Simulation summary

| Crystal | Symmetry | Theory | Result |
|---|---|---|---|
| hexagonal Sn$_{2}$Al$_{3}$FeSc$_{3}$ | P$\bar{6}$2m, #189 | r²SCAN | elastic stiffness C11 148 GPa; elastic stiffness C12 49.1 GPa; elastic stiffness C13 49.9 GPa; elastic stiffness C33 172 GPa; elastic stiffness C44 76.4 GPa |
| rhombohedral IrCaF$_{6}$ | R$\bar{3}$, #148 | r²SCAN | elastic stiffness C11 25.2 GPa; elastic stiffness C12 -0.8 GPa; elastic stiffness C13 15.7 GPa; elastic stiffness C33 46.3 GPa; elastic stiffness C44 26.2 GPa; elastic stiffness C14 -12.9 GPa |
| orthorhombic Y$_{3}$O$_{4}$Br | Cmcm, #63 | r²SCAN | elastic stiffness C44 31.0 GPa; elastic stiffness C55 71.4 GPa; elastic stiffness C66 13.9 GPa |
| C15H15NO2 | P-1 | r2SCAN+rVV10 | elastic stiffness C45 5.5 GPa; elastic stiffness C46 3.6 GPa; elastic stiffness C56 3.1 GPa |